1T-PtS2 (space group P-3m1) by r2SCAN+D4 -> unit cell volume 56.82 Å³, number of formula units Z 1
SrHfO3 (space group P4mm) by SevenNet-l3i5+D3(BJ) (machine-learned potential) (remark: doubtful) -> unit cell volume 69.89 Å³, number of formula units Z 1